Calculated properties

## RbInTe2 (I4/mcm)
HSE06 hybrid DFT results
net magnetic moment: 0.00 μB/formula unit